DFT results

Within HSE, a (100) slab of TiLaNaO4 [P4/nmm, tetragonal] (outermost layer TiLaNaO4, subsurface TiLaNaO4, from the bulk band edges) is found to have a surface ionization energy of 5.8 eV.

Within r2SCAN + SOC, Mg3PN [P21/m, monoclinic] is found to have a valence spin splitting of 0.00 meV, a valence spin splitting coefficient α of 0.00 eV Å, a conduction spin splitting of 0.00 meV and a conduction spin splitting coefficient α of 0.00 eV Å.

ZrSe2 [P63/mmc, hexagonal] was studied in r2SCAN+rVV10 shifted to the HSE06 gap, where its computed onset above band gap equals 0.88 eV, its onset of direct absorption at 10 per μm equals 1.87 eV, its direct absorption at 589 nm equals 17 per μm and its efficiency of an ideal solar cell 0.5 μm thick by direct absorption equals 7.5 %.

Within r²SCAN, In2CaS4 [Cmcm, orthorhombic] is found to have an electron density of states mass of 0.71 m_e, an effective density of conduction states at 300 K of 1.5e+19 per cm³, a distance to the next conduction band of 1.58 eV, a hole mass of 1.5 m_e, a hole density of states mass of 3.2 m_e and an effective density of valence states at 300 K of 1.5e+20 per cm³.